Q: What does r2SCAN+rVV10 give for CN₂Pb₃S₂ (space group No. 12)?
A: The conventional cell volume (Z = 4) is 708.5 Å³.

Q: What does GGA-PBEsol give for ordered Ta₀.₂₅Nb₁.₇₅O₃ (space group No. 146)?
A: The volume of the unit cell (hexagonal axes) is 805.3 Å³, the number of atoms in the cell is 60 and the volume per atom is 13.42 Å³.

Q: What does r²SCAN give for copper (Cu) (space group No. 225)?
A: The conventional cell volume is 45.78 Å³ and the number of atoms in the cell is 4.

Q: What does r²SCAN give for CdPb₂SnTe₄ (space group No. 69)?
A: The cell volume (Z = 4) is 1044 Å³.